Within r2SCAN, Ba2ZnF6 in Fm-3m is found to have an electronic part of the relative permittivity at the r²SCAN level of 2.48.
CsB2AsO6 in Ima2 was studied in r2SCAN+rVV10, where its crystallographic density D_x equals 4.56 g cm⁻³, its formation energy with respect to competing phases equals 106 meV atom⁻¹ and its cohesive energy E_c equals 5.43 eV atom⁻¹.
KGaO2 in P212121 was studied in PBEsol, fully quasi-harmonic, where its mean linear thermal expansion coefficient at room temperature (full QHA, PBEsol) equals 18.9 10⁻⁶/K.
Within r2SCAN+rVV10, K2RuTaO6 in Fm-3m is found to have a formation energy of -2.21 eV atom⁻¹.
CoMnS2 in I-42d was studied in r2SCAN+rVV10, where its crystallographic density D_x equals 3.86 g cm⁻³, its formation energy with respect to competing phases equals 7 meV atom⁻¹ and its cohesive energy E_c equals 4.44 eV atom⁻¹.
beta-Li3Sb was studied in GW (G0W0 from PBEsol), where its calculated bandgap equals 1.29 eV. Measurements on it find a band gap of 1.25 eV (β).
Within r2SCAN, Ca3Au2Zn4Ga5 in Immm is found to have a formation energy of -0.46 eV atom⁻¹.
SrO in P63/mmc was studied in HSE06, where its formation energy equals -2.70 eV atom⁻¹. When SrO (Fm-3m) is measured, the formation enthalpy is -138.64 kcal/mol.